{"formula": "CuPdZn2", "sg": "Pmmn", "xc": "optB86b-vdW", "cell volume [Å³]": 107.9, "number of formula units Z": 2}
{"formula": "Cu3BiTe4", "sg": "C2/m", "xc": "PET-OMAD-S (machine-learned potential)", "cell volume (Z = 2) [Å³]": 379.0, "volume per atom [Å³]": 23.69}
{"formula": "farringtonite Mg3(PO4)2", "sg": "P21/c", "xc": "r²SCAN", "cell volume [Å³]": 316.9, "number of formula units Z": 2}
{"formula": "BiCs2I6In", "sg": "Fm-3m", "xc": "PET-OMat-S (machine-learned potential)", "cell volume (40 atoms) [Å³]": 2089}
{"formula": "LaNaO6Sn2", "sg": "P4/mmm", "xc": "GGA-PBEsol", "cell volume (10 atoms) [Å³]": 132.1, "volume per atom [Å³]": 13.21}
{"formula": "TiW3", "sg": "Fm-3m", "xc": "HISS", "cell volume [Å³]": 250.1, "number of atoms in the cell": 16}
{"formula": "CN4Zr2", "sg": "P-3m1", "xc": "r2SCANh+SOC", "cell volume (Z = 1) [Å³]": 87.47}
{"formula": "AlN", "sg": "F-43m", "xc": "PET-OMat-S (machine-learned potential)", "cell volume [Å³]": 85.30, "number of atoms in the cell": 8, "volume per atom [Å³]": 10.66}
{"formula": "ordered MgSiP1.5As0.5", "sg": "C2", "xc": "GGA-PBEsol", "cell volume (16 atoms) [Å³]": 341.3, "volume per atom [Å³]": 21.33}
{"formula": "TaWRu2", "sg": "Pmmm", "xc": "LDA", "cell volume (Z = 1) [Å³]": 59.13}
{"formula": "AsCl2F", "sg": "Pnma", "xc": "r²SCAN", "cell volume [Å³]": 420.2, "number of atoms in the cell": 16, "volume per atom [Å³]": 26.26}
{"formula": "AlGa3", "sg": "Imm2", "xc": "r²SCAN", "cell volume [Å³]": 138.7, "number of formula units Z": 2, "volume per atom [Å³]": 17.34}
{"formula": "AsCaCuN", "sg": "P4/nmm", "xc": "BEEF-vdW", "cell volume [Å³]": 131.8, "number of formula units Z": 2}
{"formula": "NV6", "sg": "P-31m", "xc": "SevenNet-l3i5 (machine-learned potential)", "cell volume [Å³]": 87.98, "number of formula units Z": 1}
{"formula": "Ca2CuAl4Ge2", "sg": "I4/mmm", "xc": "r²SCAN", "cell volume [Å³]": 349.7, "number of atoms in the cell": 18}
{"formula": "MgCu2-type Al2Sr", "xc": "GGA-PBE", "cell volume (Z = 8) [Å³]": 572.0}
{"formula": "AsGa2In2Sb3", "sg": "R-3m", "xc": "LDA", "cell volume (hexagonal axes) [Å³]": 564.7, "number of formula units Z": 3}
{"formula": "Li4O6RhSi", "sg": "C2", "xc": "r²SCAN", "cell volume [Å³]": 199.0, "number of formula units Z": 2}
{"formula": "O4TaV", "sg": "P21/c", "xc": "MACE-MPA-0 (machine-learned potential)", "cell volume [Å³]": 138.4, "number of atoms in the cell": 12, "volume per atom [Å³]": 11.54}
{"formula": "Ge2Si4Ta3", "sg": "Fmm2", "xc": "MACE-MPA-0 (machine-learned potential)", "cell volume (Z = 4) [Å³]": 546.1, "volume per atom [Å³]": 15.17}
{"formula": "H5KRb4", "sg": "R-3m", "xc": "r²SCAN", "cell volume (hexagonal axes) [Å³]": 783.5, "number of formula units Z": 3}
{"formula": "ordered Ag3CrO4Br0.5Cl0.5", "sg": "P4mm", "xc": "GGA-PBE", "cell volume [Å³]": 302.3, "number of atoms in the cell": 18}
{"formula": "Ni2Fe3F10", "sg": "C2/m", "xc": "r2SCAN+U", "cell volume [Å³]": 347.7, "number of atoms in the cell": 30, "volume per atom [Å³]": 11.59}
{"formula": "Bi2O3", "sg": "Fd-3m", "xc": "r²SCAN", "cell volume [Å³]": 1452, "number of formula units Z": 16, "volume per atom [Å³]": 18.15}